1. Al3InSTe5 in Cm: rVV10 unit cell volume 622.6 Å³, number of formula units Z 2, volume per atom 31.13 Å³